Computed values

AgHgSbSe2S [Cmc21, no. 36]; r²SCAN+rVV10; unit cell volume: 621.8 Å³; number of atoms in the cell: 24; volume per atom: 25.91 Å³